First-principles data

Calculations on beryllium thallium chloride (BeTlCl₃) [C2/m] with HSE06 yield a cell volume of 546.3 Å³ and a number of formula units Z of 4. Calculations on sodium copper titanium sulfide (NaCuTiS₃) [Pnma] with r²SCAN yield a cell volume of 441.1 Å³ and a number of atoms in the cell of 24. Calculations on sodium indium aluminum sulfide (Na₂InAlS₄) [I-4] with r²SCAN+SOC yield a cell volume V (16 atoms) of 391.0 Å³. Calculations on Zn₂SeS [P-4m2] with MACE-MPA-0 (machine-learned potential) yield a unit cell volume of 175.5 Å³ and a number of atoms in the cell of 8.